Simulation summary

Formula & Symmetry & System & Method & Remark & Lowest optical phonon frequency at Γ (imaginary shown as negative) [cm-1] \\
\hline
CaMn$_2$P$_2$ (calcium manganese phosphide) & P$\bar{3}$m1, #164 & +1.5% strain along [0001], no Poisson relaxation & HSE & doubtful & 122.7 \\
FeCo$_5$ intermetallic & P$\bar{6}$2m, #189 & - & MEAM (force field) & - & 151.8 \\